crystal; symmetry; case; functional; trap level Et − Ev (+/0) [eV]; trap depth Ec − Et (+/0) [eV]; trap level Et − Ev (0/−) [eV]; trap depth Ec − Et (0/−) [eV]
CaC2O4; Pmna; N on O's site, site 8i at 0.18 0.05 0.39; r²SCAN with HSE06 band edges; 2.60; 2.33; 3.06; 1.87